Calculated properties

When B1 LaSb is calculated with PBE, the volume of the unit cell is 280.5 Å³, the number of formula units Z is 4 and the volume per atom is 35.06 Å³. We ran r2SCAN on monoclinic Sc4SnO [C2/c] and found that its volume of the unit cell (24 atoms) is 465.1 Å³.